When trigonal titanium tin oxide Ti₂SnO₆ [P3̄1m] is calculated with r2SCAN+D3(BJ)-ATM, the conventional cell volume (9 atoms) is 96.25 Å³.
We ran PET-OMAD-S (machine-learned potential) on GaAl2NP2 [I-4m2] and found that its conventional cell volume is 195.9 Å³ and its number of formula units Z is 2.